Calculated properties

With r2SCAN, we obtain for YPd2In [P63/mmc] an intraband plasma frequency of 5.17 eV, a root-mean-square Fermi velocity of 5.99 ×10⁵ m/s, a ρ$_{0λ}$ product of 11.7 ×10⁻¹⁶ Ω m², a minimum plasma frequency of 4.08 eV, a maximum plasma frequency of 5.64 eV and a figure of merit ρλ along the optimal transport axis of 10.1 ×10⁻¹⁶ Ω m².